{"compound": "tetragonal Bi₂MgEuRb₂", "space_group": "P4̄m2, tetragonal", "method": "r2SCAN+rVV10", "magnetic moment [μ_B/atom]": 0.00}
{"compound": "tetragonal Fe₃MnHf₄", "space_group": "P4/mmm, tetragonal", "system": "at 4 GPa", "method": "LDA", "magnetic moment [μ_B/atom]": 0.00}
{"compound": "orthorhombic AmCu₂Sr₂TlO₇", "space_group": "Pmm2, orthorhombic", "method": "r2SCAN+U", "magnetic moment [μ_B/atom]": 0.00}
{"compound": "trigonal Mn₂K₃GeCl₉", "space_group": "P3̄m1, trigonal", "method": "r2SCAN+U+rVV10", "magnetic moment [μ_B/atom]": 0.00}
{"compound": "tetragonal V₅Ge₃", "space_group": "I4/mcm, tetragonal", "method": "r2SCANh", "remark": "in its own antiferromagnetic order", "magnetic moment [μ_B/atom]": 0.00}
{"compound": "rhombohedral Al₂Co₃Se₆", "space_group": "R3, rhombohedral", "system": "spins 120° order", "method": "GGA-PBEsol", "magnetic moment [μ_B/atom]": 0.00}
{"compound": "tetragonal Cu₅LiB₁₂O₂₄", "space_group": "I4̄, tetragonal", "method": "r²SCAN", "remark": "the magnetic order is undecided", "magnetic moment [μ_B/atom]": 0.10}
{"compound": "rhombohedral RuAg₂Br₆", "space_group": "R3̄, rhombohedral", "system": "two-dimensional crystal, 2 layers", "method": "HSE06+D3(BJ)", "magnetic moment [μ_B/atom]": 0.22}
{"compound": "trigonal PuTlNaF₆", "space_group": "P3̄1c, trigonal", "method": "r²SCAN", "magnetic moment [μ_B/atom]": 0.44}
{"compound": "hexagonal Mo₅Ge₃", "space_group": "P6₃/mcm, hexagonal", "method": "BLYP", "magnetic moment [μ_B/atom]": 0.00}
{"compound": "Ba3MnSb2O6", "space_group": "P-3m1", "system": "at 3 GPa", "method": "PBEsol+SOC", "magnetic moment [μ_B/atom]": 0.37}
{"compound": "CrPt6As", "space_group": "P4/mmm", "method": "optB88-vdW", "magnetic moment [μ_B/atom]": 0.48}
{"compound": "(001) monoclinic TaTiO₄ surface", "space_group": "P2/c, monoclinic", "system": "10.0 Å film", "method": "HSE06", "magnetic moment [μ_B/atom]": 0.17}
{"compound": "tetragonal GaZn₂La₅", "space_group": "I4/mcm, tetragonal", "method": "r²SCAN", "magnetic moment [μ_B/atom]": 0.15}
{"compound": "FeB-type MnB", "space_group": "Pnma", "system": "+0.75% uniaxial strain along [010]", "method": "optPBE-vdW", "magnetic moment [μ_B/atom]": 0.87, "lab value": "unstrained MnB (FeB type, Pnma): saturation moment per atom 0.915 μB"}
{"compound": "hexagonal InPdTb", "space_group": "P6̄2m, hexagonal", "method": "r2SCAN+rVV10", "remark": "4f moments left out", "magnetic moment [μ_B/atom]": 0.00}
{"compound": "tetragonal Fe₂BaGeSe₆", "space_group": "P4/mbm, tetragonal", "method": "r²SCAN", "magnetic moment [μ_B/atom]": 0.00}
{"compound": "rhombohedral CrMg₂Lu₃S₈", "space_group": "R3̄m, rhombohedral", "method": "r²SCAN", "magnetic moment [μ_B/atom]": 0.00}
{"compound": "orthorhombic BiMg₃As₂P", "space_group": "Pnma, orthorhombic", "method": "r2SCAN+rVV10", "magnetic moment [μ_B/atom]": 0.00}
{"compound": "hexagonal ordered In₀.₅Ga₀.₅Te", "space_group": "P6₃mc, hexagonal", "method": "r²SCAN", "magnetic moment [μ_B/atom]": 0.00}
{"compound": "trigonal AlBiTeO₆", "space_group": "P3̄1c, trigonal", "method": "r2SCAN+rVV10", "magnetic moment [μ_B/atom]": 0.00}
{"compound": "rhombohedral Co₃FeTa₂", "space_group": "R3̄m, rhombohedral", "method": "r²SCAN", "magnetic moment [μ_B/atom]": 1.22}
{"compound": "Ca6Al2N", "space_group": "I4/mmm", "method": "r²SCAN", "magnetic moment [μ_B/atom]": 0.18}
{"compound": "tetragonal Al₁₆Pd₃Y₄", "space_group": "P4/mmm, tetragonal", "method": "GGA-PBEsol", "magnetic moment [μ_B/atom]": 0.00}